Within DFT (r2SCAN), tetragonal BaY2Mg3 (P4/mmm) is found to have a formation energy of -0.06 eV per atom. Within DFT (r2SCAN), triclinic Tl2Mo2O7 (P-1) is found to have a formation energy of -1.84 eV per atom.